Computed values

monoclinic potassium heptafluoroprotactinate(V) in C2/c, no. 15, (20-1)-oriented surface, outermost layer a half-occupied layer of F, subsurface F, from the bulk band edges | r²SCAN | surface electron affinity χ 4.05 eV
monoclinic Dy2O3 in C2/m, (100) surface, ending in half a plane of O over DyO, from the bulk band edges | HSE06 (remark: 4f levels left out) | surface electron affinity χ 1.70 eV
(10-11)-oriented rhombohedral Sr3Ni2O6 surface in R-3c, no. 167, outermost layer a half-occupied layer of Ni, subsurface O, from the bulk band edges | r2SCAN+U | surface electron affinity χ 3.32 eV
(113)-oriented triclinic BiMnVO5 surface in P-1, no. 2, outermost layer Bi0.5O (out of BiMnVO5), subsurface a half-occupied layer of BiMnVO5, Bi0.5MnVO4 (out of BiMnVO5) and BiMnVO5, from the bulk band edges | HSE06 | surface electron affinity χ 3.12 eV
(110)-oriented Ruddlesden-Popper dicalcium manganate surface in I41/acd, no. 142, outermost layer O, subsurface Ca4Mn2O6, from the bulk band edges | r2SCAN+U | surface electron affinity χ 3.75 eV
(010)-oriented monoclinic BaCaGeS4 surface in P21/m, no. 11, outermost layer a half-occupied layer of S, subsurface BaCaGeS2 and 2 S, from the bulk band edges | HSE06 | surface electron affinity χ 3.02 eV
(001)-oriented tetragonal CuAl3As2Se2 surface in P-4m2, no. 115, outermost layer a half-occupied layer of Cu, subsurface Se, from the bulk band edges | r²SCAN | surface electron affinity χ 3.49 eV
Sc2CSe in R3m, (11-20) surface, 5.6 Å film | LDA | surface electron affinity χ 2.66 eV
(111)-oriented cubic Y3ScO6 surface in Ia-3, no. 206, outermost layer 3 O, subsurface 3 O and 3 O, from the bulk band edges | HSE06 | surface electron affinity χ 1.52 eV
Na4CoO4 in P-1, (10-1) surface, ending in Na over NaO, from the bulk band edges | HSE06 | surface electron affinity χ 1.34 eV
RhNbO4, film with its surfaces parallel to the (001) planes, about 13 Å thick (on the ordered crystal's own axes), with Se for the outermost O | PBEsol | electron affinity χ 5.17 eV
Ag2GaBSe4 in I-4, (102) surface, ending in Se over Ag2GaBSe, from the bulk band edges | HSE06 | surface electron affinity χ 4.10 eV
(40-1)-oriented monoclinic InSbS surface in C2/m, no. 12, outermost layer Sb, subsurface In, from the bulk band edges | r2SCAN+rVV10 | surface electron affinity χ 4.10 eV
(0001)-oriented rhombohedral antimony triiodide surface, outermost layer 3 I, subsurface 2 Sb, from the bulk band edges | HSE06 | surface electron affinity χ 3.78 eV
(101)-oriented monoclinic GaAl2N3 surface in Cm, no. 8, outermost layer Ga2AlN3, subsurface Al3N3, from the bulk band edges | HSE06 | surface electron affinity χ 1.89 eV
breyite (CaSiO3) in P-1, (001) surface, ending in 2 O over O, from the bulk band edges | HSE06 | surface electron affinity χ 0.72 eV